| Compound | Space group | Case | Method | Remark | Result |
|---|---|---|---|---|---|
| La3Pt7Ag2 | #166 | - | DFT (r2SCAN) | - | free-carrier plasma frequency 2.75 eV; root-mean-square Fermi velocity 3.20 ×10⁵ m/s; resistivity–mean free path product (ρλ) 22.8 ×10⁻¹⁶ Ω m²; minimum plasma frequency 2.65 eV; largest principal plasma frequency 2.93 eV; ρλ product along the best axis 20.1 ×10⁻¹⁶ Ω m² |
| Y8Sb3AsTe4 | R-3m | 121Sb Mössbauer spectrum | r2SCAN+rVV10 | - | Sb isomer shift relative to InSb 1.71 mm/s; Sb quadrupole interaction eQV_zz -0.55 mm/s; main component Vzz of the EFG tensor at Sb 1.25 ×10²¹ V/m²; Sb-site field-gradient asymmetry parameter 0.71 |
| Ti2CuAl3 | #166 | - | r2SCAN+D3(BJ) | - | theoretical VBM–CBM gap 0.00 eV |
| Fd-3m MgAl2O4(110) on P42/mnm IrO2(100) | - | - | r2SCAN+rVV10 | this method missed its lab check | zero-frequency relative permittivity of the film's bulk crystal in the out-of-plane direction 7.88; bulk high-frequency dielectric constant of the film material along the film normal 2.94 |
| La2Y2CSb2 | #139 | - | r2SCAN+rVV10 | - | ρλ product along the least favorable axis 27.3 ×10⁻¹⁶ Ω m²; spin polarization P of the electric current 10 % |
| Ti2CN | #166 | - | DFT (r2SCAN) | - | room-temperature resistivity 13.0 uOhm cm |
| LaCrAl11 | C2/m | - | DFT (r2SCAN) | - | 5d-projected local density of states at the Fermi level per eV per lanthanum atom 0.61; 4f-projected local density of states at the Fermi level per eV per lanthanum atom 0.13; 3d-projected local density of states at the Fermi level per eV per chromium atom 0.91; 3p-projected local density of states at the Fermi level per eV per aluminum atom 0.22 |
| Ca3Pd5Ga6 | #59 | - | DFT (r2SCAN) | - | electron occupation of the 4d subshell per palladium atom 9.4; mean energy of the filled palladium 4d states measured from the Fermi level -3.40 eV; electron occupation of the 4s subshell per gallium atom 1.3; mean energy of the filled gallium 4s states measured from the Fermi level -6.50 eV; electron occupation of the 4p subshell per gallium atom 2.3; mean energy of the filled gallium 4p states measured from the Fermi level -2.94 eV |